With HSE06+BSE, we obtain for hexagonal LiO in P-6m2 (+3% shear deformation between [0001] and [11-20]) a lowest direct exciton binding energy of 2.578 eV.
With HSE06+BSE, we obtain for trigonal BaBiSbO₆ in P312 a lowest direct exciton binding energy of 0.847 eV and an excitation energy of the lowest-lying bright excitonic state of 2.812 eV.
With HSE06+BSE, we obtain for trigonal AlSiO₃ in P-31m (ε_[1-100] = +1%, uniaxial) (remark: doubtful: the reference from which the result counts may be unsound) a lowest direct exciton binding energy of 1.189 eV.
Calculations on LiYF4 in P4/mmm with G0W0+BSE yield a lowest direct exciton binding energy of 1.931 eV, an excitation energy of the lowest-lying bright excitonic state of 9.677 eV and a BSE refractive index at 589 nm of 1.530. As measured, LiYF4 (I41/a) has a refractive index of 1.477 (single crystal, at 633 nm).
Calculations on rhombohedral SrZnC₂O₆ in R-3 with HSE06+BSE yield a lowest direct exciton binding energy of 2.254 eV, an excitation energy of the lowest-lying bright excitonic state of 5.907 eV and a BSE refractive index at 589 nm of 1.757.
Calculations on monoclinic C₃H₉ClSn in P2₁/m with HSE06+BSE yield a lowest direct exciton binding energy of 1.574 eV, an excitation energy of the lowest-lying bright excitonic state of 4.500 eV and a BSE refractive index at 589 nm of 1.773.
With HSE06+BSE, we obtain for rhombohedral ordered Mg₀.₈Zn₀.₂O in R-3m ((0001) in-plane biaxial strain of +0.8%) a lowest direct exciton binding energy of 0.639 eV and a BSE refractive index at 589 nm of 1.869.
With HSE06+BSE, we obtain for Mg2TeSO8 in P-4m2 a lowest direct exciton binding energy of 3.563 eV and an excitation energy of the lowest-lying bright excitonic state of 2.833 eV.